According to DFT-r2SCAN, AlPt3Ti in C2/c has a ΔE_hull of 38 meV atom⁻¹, a cohesion energy of 6.06 eV/atom, a density of states at the Fermi level of 0.37 per eV per atom, a bare Sommerfeld coefficient of 4.35 mJ/(mol K²), a density of 14.63 g/cm^3 and a ΔHf (incl. SOC) of -0.972 eV/atom.
According to DFT-r2SCAN, ZrPdGa2 in Pnma has a ΔE_hull of 0.0 meV atom⁻¹, a cohesion energy of 4.60 eV/atom, a density of states at the Fermi level of 0.14 per eV per atom, a bare Sommerfeld coefficient of 1.32 mJ/(mol K²) and a density of 8.40 g/cm^3.
At the DFT-r2SCAN level, Cu2Al3 in R-3m shows a ΔE_hull of 122 meV atom⁻¹, a cohesion energy of 3.81 eV/atom, a density of states at the Fermi level of 0.30 per eV per atom, a bare Sommerfeld coefficient of 3.55 mJ/(mol K²) and a density of 4.97 g/cm^3.
At the DFT-r2SCAN level, Au2InGa2 in P63/mmc shows a ΔE_hull of 0.0 meV atom⁻¹, a cohesion energy of 3.25 eV/atom, a density of states at the Fermi level of 0.32 per eV per atom, a bare Sommerfeld coefficient of 3.80 mJ/(mol K²), a density of 10.68 g/cm^3 and a ΔHf (incl. SOC) of -0.290 eV/atom.
According to DFT-r2SCAN, Al18Mg3Mn2 in Fd-3m has a Cv (T = 50 K) of 69 J/(mol K), a Cv (T = 100 K) of 260 J/(mol K), a Cv (T = 200 K) of 451 J/(mol K), a Cv (T = 298 K) of 513 J/(mol K), a Cv (T = 600 K) of 557 J/(mol K) and a Cv (T = 1000 K) of 568 J/(mol K).
According to PBEsol+DMFT, Cr3Hf2N6Zr in P-62m (at the lattice parameters of Hf2ZrMo3N6) has a γ of 24.67 mJ/(mol K²).
According to r²SCAN+rVV10, a-In2O3-Ga2O3 (molar ratio 55:45) (remark: a learned potential made the glass) has a phonon entropy at 300 K of 2.53 k_B per atom and a zero-point energy per atom of 64.9 meV atom⁻¹.
At the PET-OMAD-S (machine-learned potential) level, CoMn in P-6m2 shows an absolute entropy at 298.15 K of 46.98 J/(mol K).
At the DFT-r2SCAN level, Ge2Zr in Cmcm shows a gravimetric heat capacity (T = 300 K) of 0.305 J/g·K and an electronic specific heat Cel of 0.6 J/(mol K).
According to DFT-r2SCAN, Cu4IrY in F-43m has a ΔE_hull of 95 meV atom⁻¹, a cohesion energy of 4.69 eV/atom, a density of states at the Fermi level of 0.68 per eV per atom, a bare Sommerfeld coefficient of 9.60 mJ/(mol K²), a density of 10.53 g/cm^3 and a ΔHf (incl. SOC) of -0.215 eV/atom.
At the DFT-r2SCAN level, Ba6F26Mg7 in Immm shows a Cv (T = 50 K) of 176 J/(mol K), a Cv (T = 100 K) of 421 J/(mol K), a Cv (T = 200 K) of 714 J/(mol K), a Cv (T = 298 K) of 835 J/(mol K), a Cv (T = 600 K) of 932 J/(mol K) and a Cv (T = 1000 K) of 959 J/(mol K).
At the self-consistent phonons (a learned potential corrected by r²SCAN+U, on DFT's structure as the potential relaxed it when warm) level, K2O12TiW3 in Pn-3m (temperature: 600) shows a F_vib at 600 K (SCPH, r2SCAN+U-corrected MLIP) of -46.1 meV atom⁻¹, a phonon entropy at 600 K by SCPH using a machine-learned potential corrected to r2SCAN+U of 605 J/(mol K) and a σ (anharmonicity, no ZPM, 600 K, SCPH, r²SCAN+U-corrected potential) of 0.55.
At the r²SCAN+U level, AlFeO6Te in P-31c shows a vibrational entropy S_vib at T = 50 K of 3.6 J/(mol K), a vibrational entropy S_vib at T = 100 K of 20.7 J/(mol K), a vibrational entropy S_vib at T = 200 K of 73.8 J/(mol K), a vibrational entropy S_vib at T = 298 K of 126.9 J/(mol K), a vibrational entropy S_vib at T = 600 K of 254.7 J/(mol K) and a vibrational entropy S_vib at T = 1000 K of 362.7 J/(mol K).
According to PET-OMAD-S (machine-learned potential), Pt3Rh in Pmmm has a lowest optical phonon frequency at Γ (imaginary shown as negative) of 87.89 1/cm, a directionally averaged linear coefficient of thermal expansion (CTE) at 300 K of 8.047 ×10⁻⁶ K⁻¹, a Gruneisen gamma at 300 K of 2.405, a Cp (300 K) of 97.64 J/(mol K) and an absolute entropy at 298.15 K of 148.88 J/(mol K).
According to PBEsol+DMFT, AuCuPd2 in P4/mmm has a γ of 4.396 mJ/(mol K²).
At the a learned potential, harmonic, on a structure that the potential relaxed and DFT didn't level, MoSeTe in P6_3mc shows an upper edge divided by lower edge of the lowest-frequency gap in the phonon spectrum computed with a machine-learning force field (1 without a gap) of 1.24, a zero-point vibrational energy (ZPVE) from a machine-learning interatomic potential of 33.8 meV atom⁻¹ and a MLIP vibrational entropy S_vib at 298 K of 95.4 J/(mol K).
According to DFT-r2SCAN, Ca3Ag7Al2 in R-3m has a ΔE_hull of 28 meV atom⁻¹, a cohesion energy of 3.04 eV/atom, a density of states at the Fermi level of 0.40 per eV per atom, a bare Sommerfeld coefficient of 11.3 mJ/(mol K²) and a density of 6.19 g/cm^3.
At the r²SCAN+rVV10 level, CuMnSrTe3 in Cmcm shows a ΔE_hull of 73 meV atom⁻¹, a cohesion energy of 3.67 eV/atom, a density of states at the Fermi level of 0.43 per eV per atom, a bare Sommerfeld coefficient of 6.12 mJ/(mol K²), a density of 6.22 g/cm^3 and a ΔHf (incl. SOC) of -0.825 eV/atom.
At the r²SCAN+U level, F4NiZn in P-1 shows a Cv (T = 50 K) of 23.4 J/(mol K), a Cv (T = 100 K) of 63.0 J/(mol K), a Cv (T = 200 K) of 109.2 J/(mol K), a Cv (T = 298 K) of 127.8 J/(mol K), a Cv (T = 600 K) of 143.4 J/(mol K) and a Cv (T = 1000 K) of 147.6 J/(mol K).
At the r²SCAN+U level, Ca2FeNiO6 in C2/m shows a ΔE_hull of 48 meV atom⁻¹, a density of states at the Fermi level of 0.19 per eV per atom, a bare Sommerfeld coefficient of 4.6 mJ/(mol K²) and a density of 4.63 g/cm^3.
At the PBEsol+DMFT level, Cu4NbPt in F-43m (ε_biax = -1.6% in the (110) plane) shows a γ of 10.542 mJ/(mol K²).
According to PET-MAD, harmonic, at constant volume, on a structure that the potential relaxed and DFT didn't, Ge3N5Y in P2_1/c has a lattice specific heat Cv at 298 K (harmonic phonons, ML potential) of 155.7 J/(mol K).
At the DFT-r2SCAN level, VMnGaC in P-3m1 shows a ΔE_hull of 37 meV atom⁻¹, a cohesion energy of 4.97 eV/atom, a density of states at the Fermi level of 0.46 per eV per atom, a bare Sommerfeld coefficient of 4.28 mJ/(mol K²) and a density of 6.75 g/cm^3.
At the PBEsol+DMFT level, C2Cr2Hf in R-3m shows a γ of 14.715 mJ/(mol K²).
According to DFT-r2SCAN, PRhRu in F-43m has a lowest optical phonon frequency at Γ (imaginary shown as negative) of 212.8 1/cm, a directionally averaged linear coefficient of thermal expansion (CTE) at 300 K of 7.524 ×10⁻⁶ K⁻¹, a Gruneisen gamma at 300 K of 2.087, a Cp (300 K) of 70.02 J/(mol K) and an absolute entropy at 298.15 K of 83.43 J/(mol K).
At the DFT-r2SCAN level, AgPd2PtSc4 in R-3m shows a ΔE_hull of 14 meV atom⁻¹, a cohesion energy of 4.97 eV/atom, a density of states at the Fermi level of 0.57 per eV per atom, a bare Sommerfeld coefficient of 10.80 mJ/(mol K²), a density of 7.89 g/cm^3 and a ΔHf (incl. SOC) of -0.856 eV/atom.
According to r²SCAN+rVV10, NbTe4Ti in P2/m has a ΔE_hull of 26 meV atom⁻¹, a cohesion energy of 4.28 eV/atom, a density of states at the Fermi level of 0.59 per eV per atom, a bare Sommerfeld coefficient of 8.28 mJ/(mol K²), a density of 6.62 g/cm^3 and a ΔHf (incl. SOC) of -0.658 eV/atom.
At the PBEsol+DMFT level, Al7Ti in Fm-3m shows a γ of 14.152 mJ/(mol K²).
According to PBEsol+DMFT, CNTiW in R3m (at 7.5 gigapascals) has a γ of 3.060 mJ/(mol K²).
According to DFT-r2SCAN, BaSi4O9 in P321 has a 300 K volume of 11.86 Å³ per atom, a theoretical density at a temperature of 300 K of 3.94 g/cm^3, a B_static of 122 GPa, a bulk modulus at 0 K of 119 GPa, a bulk modulus at 300 K of 118 GPa and an isobaric heat capacity at 300 K of 217 J/(mol K).
According to PBEsol+DMFT, a (001) film of TiTaSn (about 7 Å thick) has a γ of 6.243 mJ/(mol K²).
According to PET-MAD, harmonic, at constant volume, on a structure that the potential relaxed and DFT didn't, Ba2MoN2 in Pnma has a lattice specific heat Cv at 298 K (harmonic phonons, ML potential) of 109.5 J/(mol K).